First-principles data

Q: What does r2SCAN+SOC give for InAlB2P4 [Pmm2]?
A: The unit cell volume is 134.7 Å³, the number of atoms in the cell is 8 and the volume per atom is 16.84 Å³.

Q: What does PBE give for triclinic Ta2AgF12 [P-1, #2]?
A: The unit cell volume is 268.1 Å³ and the number of formula units Z is 1.

Q: What does PBE give for tetragonal ZnNi2ZrSb2 [I-42d, #122]?
A: The unit cell volume is 448.8 Å³ and the number of atoms in the cell is 24.

Task: estimate the LDA result for fluorite-type In2Au.
Answer: unit cell volume 270.1 Å³ and number of atoms in the cell 12